Calculated properties

Li3ScIn4 (space group R-3m) by r²SCAN → unit cell volume (hexagonal axes) 484.3 Å³, number of formula units Z 3
As2 Fe2 H2 O10 Pb1 (space group C2/m) by GGA-PBE → volume of the conventional unit cell 409.5 Å³, number of formula units Z 2, volume per atom 12.05 Å³
Ir1 Pb1 (space group P6₃/mmc) by SCAN+rVV10 → volume of the conventional unit cell (4 atoms) 81.41 Å³
Be3 S2 Se1 (space group Pmc2₁) by HSE → volume of the conventional unit cell 365.0 Å³, number of formula units Z 4